Task: estimate the r2SCAN result for FeRh2S4 (space group Fd-3m).
Answer: magnetic moment 0.00 μ_B/atom

Q: What does HSE06 give for Co2OF3 (space group C2/m, no. 12)?
A: The calculated energy band gap is 1.89 eV.

Task: estimate the r2SCAN result for Sr2Pt7AlAs3 (space group I-4m2, no. 119).
Answer: reflectance at 450 nm 45 %, reflectance at 550 nm 52 %, reflectance at 633 nm 53 % and reflectance at 650 nm 53 %

Task: estimate the r²SCAN+rVV10 and r²SCAN result for Ag2WS4 (space group P-42m, no. 111).
Answer: dimensionless Fröhlich coupling strength for electrons 0.289, electron polaron binding energy 12 meV, electron polaron effective mass 1.3 m_0, hole Fröhlich coupling constant 0.262, binding energy E_pol of a hole polaron 10 meV and h⁺ polaron eff. mass 0.81 m_0